First-principles data

We ran r2SCAN on TaZr2C3 (C2/m) and found that its electrical resistivity at 300 K is 17.6 micro-ohm cm. When Heusler AlHfCu2 is calculated with PBEsol + spin-orbit coupling, the electrical resistivity at 300 K is 14.0 micro-ohm cm. We ran r2SCAN on Cu2RhTi (P4/mmm) and found that its electrical resistivity at 300 K is 42.4 micro-ohm cm. We ran PBEsol on Ta3TiN4 (P-6m2) (constrained to the TiMo3N4 lattice) and found that its electrical resistivity at 300 K is 28.2 micro-ohm cm. When BaTaRuAs2 (I-4m2) is calculated with PBEsol, the electrical resistivity at 300 K is 89.4 micro-ohm cm. We ran r2SCAN on InNi6Ti (P4/mmm) and found that its electrical resistivity at 300 K is 17.9 micro-ohm cm. We ran PBEsol on PtRh2Nb3 (P4/mmm) and found that its electrical resistivity at 300 K is 17.7 micro-ohm cm. When PtAg (P4/mmm) (3/3 superlattice) is calculated with r2SCAN, the electrical resistivity at 300 K is 17.1 micro-ohm cm. We ran r2SCAN on Ga10NiLa2 (I4/mmm) and found that its electrical resistivity at 300 K is 29.0 micro-ohm cm. When NiSn (P63/mmc) is calculated with PBEsol, the electrical resistivity at 300 K is 6.1 micro-ohm cm. We ran PBEsol + spin-orbit coupling on Hf2Ag (I4/mmm) and found that its electrical resistivity at 300 K is 21.0 micro-ohm cm. We ran r2SCAN on Li2MgHg (Fm-3m) and found that its electrical resistivity at 300 K is 10.4 micro-ohm cm.